Simulation summary

r²SCAN+SOC predicts that NbW₂C [Cmcm] has a volume of the unit cell of 214.6 Å³ and a number of formula units Z of 4.
r2SCAN gives Li₅TaSi₂O₉ [P4mm] a volume of the unit cell (17 atoms) of 181.4 Å³ and a volume per atom of 10.67 Å³.
PBEsol predicts that In₂GaBNP₃ [P1] has a volume of the unit cell (8 atoms) of 138.5 Å³.
PBE predicts that LaPd₃Be [Pm3̄m] has a volume of the unit cell (5 atoms) of 89.30 Å³.
PBEsol predicts that Ta₂Nb₃Mo [Amm2] has a volume of the unit cell (12 atoms) of 205.2 Å³.
optB88-vdW gives Bi2Mo2O9 [P21/c] a volume of the unit cell of 1559 Å³ and a number of atoms in the cell of 104.
r²SCAN+rVV10 gives LaGe [Pnma] a volume of the unit cell of 213.2 Å³ and a number of atoms in the cell of 8.
GAM gives Cu5AgZnO8 [Immm] a volume of the unit cell of 415.1 Å³ and a number of formula units Z of 2.
r2SCAN predicts that Li₃SbO₄ [P2/c] has a volume of the unit cell (Z = 2) of 150.7 Å³.
PBEsol gives MoPdSe₄ [P2₁/c] a volume of the unit cell of 227.8 Å³ and a number of atoms in the cell of 12.
GFN1-xTB (tight binding) predicts that HfSi₇C₈ [P3m1] has a volume of the unit cell (Z = 1) of 190.5 Å³.
r²SCAN+rVV10 predicts that Na₆BiH₂Cl [Pmn2₁] has a volume of the unit cell (Z = 2) of 411.0 Å³.
LDA gives Al₂AsSb [Pmm2] a volume of the unit cell of 302.6 Å³, a number of formula units Z of 3 and a volume per atom of 25.22 Å³.
rev-vdW-DF2 predicts that ordered Sn₀.₅Si₀.₁₂₅Ge₀.₃₇₅ [Pmm2] has a volume of the unit cell of 238.4 Å³, a number of atoms in the cell of 8 and a volume per atom of 29.80 Å³.
r²SCAN+D3(BJ) predicts that HfZr3S8 [C2/m] has a volume of the unit cell of 541.6 Å³ and a number of formula units Z of 2.
r²SCAN+rVV10 gives C₁₃H₁₉NO₂ [Cc] a volume of the unit cell of 1119 Å³ and a number of atoms in the cell of 140.
r2SCAN gives LaRhGe [I4₁md] a volume of the unit cell (Z = 4) of 271.6 Å³ and a volume per atom of 22.64 Å³.
r2SCAN predicts that Zr₂Re₃Fe [P6₃/mmc] has a volume of the unit cell of 201.7 Å³, a number of formula units Z of 2 and a volume per atom of 16.81 Å³.
PBE+U gives GdMo₂Co₁₀ [Immm] a volume of the unit cell (26 atoms) of 333.3 Å³ and a volume per atom of 12.82 Å³.
PBE predicts that Na₄SiGeSO₅ [Cm] has a volume of the unit cell (24 atoms) of 380.1 Å³.
LDA predicts that InGaAlAs₃ [Imm2] has a volume of the unit cell of 291.1 Å³ and a number of atoms in the cell of 12.
LDA predicts that RhMn [P4/mmm] (remark: not the ground state) has a volume of the unit cell of 23.67 Å³ and a number of formula units Z of 1.
HSE06+D3 predicts that Fe₂(S₂)(SO₄)₂·22H₂O [P1̄] has a volume of the unit cell of 749.6 Å³ and a number of atoms in the cell of 80.
r2SCAN gives La3Ru4Ge4 [I4/mmm] a volume of the unit cell of 453.9 Å³ and a number of formula units Z of 2.